First-principles data

With r2SCAN, we obtain for AlYCa (No. 194) a mean Bader basin volume V_Bader of Ca of 16.0 Å^3, a mean Bader basin volume V_Bader of Y of 21.3 Å^3 and a mean Bader basin volume V_Bader of Al of 45.2 Å^3.

With r2SCAN, we obtain for PtRuScY (No. 216) a mean Bader basin volume V_Bader of Y of 13.4 Å^3, a mean Bader basin volume V_Bader of Sc of 10.6 Å^3, a mean Bader basin volume V_Bader of Ru of 23.7 Å^3 and a mean Bader basin volume V_Bader of Pt of 26.5 Å^3.